Computed values

| Compound | Symmetry | Theory | Result |
|---|---|---|---|
| tetragonal NaBH$_{4}$ | P4$_{2}$/nmc | vdW-DF2 | conventional cell volume (Z = 2) 111.4 Å³ |
| rhombohedral Cs$_{2}$LiCo$_{3}$F$_{12}$ | R$\bar{3}$m | r²SCAN | conventional cell volume (hexagonal axes) 805.7 Å³; number of atoms in the cell 54 |
| orthorhombic SrRhBi$_{2}$ | Cmcm | r2SCAN+rVV10 | conventional cell volume (16 atoms) 453.4 Å³ |
| MgHgAs4 | C2 | r²SCAN | conventional cell volume 301.8 Å³; number of formula units Z 2 |
| RbCa23Zr3TaO32 | Cm | r2SCAN0 | conventional cell volume (120 atoms) 1735 Å³ |
| CuGaMoO5 | P-1 | r²SCAN | conventional cell volume 720.0 Å³; number of formula units Z 8 |
| Rb3Cu2I5 | Immm | r²SCAN | conventional cell volume 749.6 Å³; number of formula units Z 2; volume per atom 37.48 Å³ |
| LiAu3 | I4/mmm | PBE | conventional cell volume (Z = 2) 136.7 Å³ |
| C6H14AuN4O12 | P-1 | rVV10 | conventional cell volume (Z = 1) 344.8 Å³ |
| Mn2AlSi | I4/mmm | r²SCAN | conventional cell volume (8 atoms) 103.0 Å³ |
| tetragonal CdZn$_{4}$Te$_{4}$S | I$\bar{4}$ | r2SCAN+rVV10 | conventional cell volume (20 atoms) 543.8 Å³ |
| tetragonal MgNi$_{2}$Ga | P4/mmm | r2SCAN+rVV10 | conventional cell volume 50.80 Å³; number of formula units Z 1; volume per atom 12.70 Å³ |
| NbSe5 | P-1 | r2SCAN+rVV10 | conventional cell volume (12 atoms) 299.6 Å³; volume per atom 24.97 Å³ |
| tetragonal BaSr$_{2}$Mg | P4mm | PET-OMat-S (machine-learned potential) | conventional cell volume (4 atoms) 194.4 Å³ |
| CsRbClBr | P4/mmm | PBE+D3 | conventional cell volume 180.6 Å³; number of formula units Z 1; volume per atom 45.16 Å³ |
| orthorhombic Ca$_{3}$Zn$_{2}$O$_{5}$ | Pbam | r²SCAN | conventional cell volume 263.6 Å³; number of formula units Z 2 |
| hexagonal SrGa$_{2}$ | P6/mmm | PBEsol+D3(BJ) | conventional cell volume 72.72 Å³; number of formula units Z 1; volume per atom 24.24 Å³ |
| trigonal ordered Ga$_{0.5}$Al$_{0.5}$P | P3m1 | GFN1-xTB (tight binding) | conventional cell volume 87.68 Å³; number of atoms in the cell 4 |
| triclinic Pr$_{17}$Dy$_{6}$SbO$_{36}$ | P1 | r²SCAN | conventional cell volume (Z = 1) 1021 Å³ |
| Ag2Ga2S3Te | C2 | HSE06 | conventional cell volume (16 atoms) 381.0 Å³ |
| CsRb5BaSi8O20 | Cm | r²SCAN | conventional cell volume 1174 Å³; number of formula units Z 2 |
| ZnCdSn2O6 | R3 | B1WC | conventional cell volume (hexagonal axes) 351.1 Å³; number of formula units Z 3; volume per atom 11.70 Å³ |
| tetragonal Li$_{8}$PbHg$_{4}$Sn$_{3}$Te$_{16}$ | P$\bar{4}$m2 | r2SCAN+rVV10 | conventional cell volume 1038 Å³; number of atoms in the cell 32 |
| orthorhombic Cd$_{2}$HgZnTe$_{4}$ | Amm2 | HSE06 | conventional cell volume 538.8 Å³; number of atoms in the cell 16 |